DFT results

Formula; Space group; Theory; Result
Ca₂HgSb; Amm2, orthorhombic; r2SCAN+rVV10; "Drude plasma frequency 2.76 eV; r.m.s. Fermi speed 6.06 ×10⁵ m/s; resistivity–mean free path product (ρλ) 41.9 ×10⁻¹⁶ Ω m²; lowest Drude plasma frequency 1.12 eV; maximum plasma frequency 4.49 eV; figure of merit ρλ along the optimal transport axis 17.0 ×10⁻¹⁶ Ω m²"
Zr6RhPt; I4/mmm; DFT-r2SCAN; "Drude plasma frequency 4.12 eV; r.m.s. Fermi speed 4.18 ×10⁵ m/s; resistivity–mean free path product (ρλ) 12.8 ×10⁻¹⁶ Ω m²; lowest Drude plasma frequency 3.69 eV; maximum plasma frequency 4.31 eV; figure of merit ρλ along the optimal transport axis 11.8 ×10⁻¹⁶ Ω m²"
CoFe₆Ni₂Y₃; R-3m, rhombohedral; DFT-r2SCAN; "Drude plasma frequency 2.95 eV; r.m.s. Fermi speed 2.96 ×10⁵ m/s; resistivity–mean free path product (ρλ) 21.5 ×10⁻¹⁶ Ω m²; spin polarization P of the electric current 68 %"
Ba2Ag3Ga5; P-4m2; DFT-r2SCAN; "Drude plasma frequency 4.45 eV; r.m.s. Fermi speed 6.57 ×10⁵ m/s; resistivity–mean free path product (ρλ) 17.2 ×10⁻¹⁶ Ω m²; lowest Drude plasma frequency 2.67 eV; maximum plasma frequency 5.11 eV; figure of merit ρλ along the optimal transport axis 13.2 ×10⁻¹⁶ Ω m²"
Ag₂SnY; Pmmn, orthorhombic; DFT-r2SCAN; "Drude plasma frequency 3.62 eV; r.m.s. Fermi speed 5.36 ×10⁵ m/s; resistivity–mean free path product (ρλ) 21.3 ×10⁻¹⁶ Ω m²; lowest Drude plasma frequency 2.95 eV; maximum plasma frequency 4.22 eV; figure of merit ρλ along the optimal transport axis 17.6 ×10⁻¹⁶ Ω m²"
MnNiSe₄; P2/m, monoclinic; r2SCAN+rVV10; "Drude plasma frequency 3.09 eV; r.m.s. Fermi speed 4.94 ×10⁵ m/s; resistivity–mean free path product (ρλ) 27.0 ×10⁻¹⁶ Ω m²; lowest Drude plasma frequency 3.04 eV; maximum plasma frequency 3.15 eV; figure of merit ρλ along the optimal transport axis 26.3 ×10⁻¹⁶ Ω m²"
tetragonal BCr; -; DFT-r2SCAN; "Drude plasma frequency 3.27 eV; r.m.s. Fermi speed 2.66 ×10⁵ m/s; resistivity–mean free path product (ρλ) 13.3 ×10⁻¹⁶ Ω m²; lowest Drude plasma frequency 3.15 eV; maximum plasma frequency 3.32 eV; figure of merit ρλ along the optimal transport axis 12.9 ×10⁻¹⁶ Ω m²"
BaRuIrGe2; I-4m2; DFT-r2SCAN; "Drude plasma frequency 3.49 eV; r.m.s. Fermi speed 5.16 ×10⁵ m/s; resistivity–mean free path product (ρλ) 21.4 ×10⁻¹⁶ Ω m²; lowest Drude plasma frequency 2.95 eV; maximum plasma frequency 4.38 eV; figure of merit ρλ along the optimal transport axis 13.4 ×10⁻¹⁶ Ω m²"
AuInNiPd; F-43m, cubic; DFT-r2SCAN; "Drude plasma frequency 6.57 eV; r.m.s. Fermi speed 7.40 ×10⁵ m/s; resistivity–mean free path product (ρλ) 8.54 ×10⁻¹⁶ Ω m²"
Ag₆Ba₂InMg; C2/m, monoclinic; DFT-r2SCAN; "Drude plasma frequency 3.13 eV; r.m.s. Fermi speed 4.68 ×10⁵ m/s; resistivity–mean free path product (ρλ) 25.2 ×10⁻¹⁶ Ω m²; lowest Drude plasma frequency 2.48 eV; maximum plasma frequency 3.64 eV; figure of merit ρλ along the optimal transport axis 19.9 ×10⁻¹⁶ Ω m²"
Mg₆TiY; P4/mmm, tetragonal; DFT-r2SCAN; "Drude plasma frequency 2.91 eV; r.m.s. Fermi speed 5.04 ×10⁵ m/s; resistivity–mean free path product (ρλ) 32.2 ×10⁻¹⁶ Ω m²; lowest Drude plasma frequency 2.65 eV; maximum plasma frequency 3.03 eV; figure of merit ρλ along the optimal transport axis 30.2 ×10⁻¹⁶ Ω m²"
rock-salt HRu; -; DFT-r2SCAN; "Drude plasma frequency 8.81 eV; r.m.s. Fermi speed 6.53 ×10⁵ m/s; resistivity–mean free path product (ρλ) 4.26 ×10⁻¹⁶ Ω m²"
CoCuNNi₂; P4/mmm, tetragonal; DFT-r2SCAN; "Drude plasma frequency 3.18 eV; r.m.s. Fermi speed 2.69 ×10⁵ m/s; resistivity–mean free path product (ρλ) 14.9 ×10⁻¹⁶ Ω m²; lowest Drude plasma frequency 2.98 eV; maximum plasma frequency 3.28 eV; figure of merit ρλ along the optimal transport axis 14.0 ×10⁻¹⁶ Ω m²"
La₂Pt₄ScZn₃; P-4m2, tetragonal; DFT-r2SCAN; "Drude plasma frequency 3.55 eV; r.m.s. Fermi speed 4.42 ×10⁵ m/s; resistivity–mean free path product (ρλ) 18.5 ×10⁻¹⁶ Ω m²; lowest Drude plasma frequency 2.87 eV; maximum plasma frequency 3.84 eV; figure of merit ρλ along the optimal transport axis 15.4 ×10⁻¹⁶ Ω m²"
Ti8WBi2; C2/m; DFT-r2SCAN; "Drude plasma frequency 1.21 eV; r.m.s. Fermi speed 1.55 ×10⁵ m/s; resistivity–mean free path product (ρλ) 58.4 ×10⁻¹⁶ Ω m²; lowest Drude plasma frequency 0.97 eV; maximum plasma frequency 1.45 eV; figure of merit ρλ along the optimal transport axis 46.9 ×10⁻¹⁶ Ω m²"
Sr2SnGe2; Cmmm; DFT-r2SCAN; "Drude plasma frequency 4.01 eV; r.m.s. Fermi speed 7.74 ×10⁵ m/s; resistivity–mean free path product (ρλ) 25.1 ×10⁻¹⁶ Ω m²; lowest Drude plasma frequency 3.50 eV; maximum plasma frequency 4.52 eV; figure of merit ρλ along the optimal transport axis 20.4 ×10⁻¹⁶ Ω m²"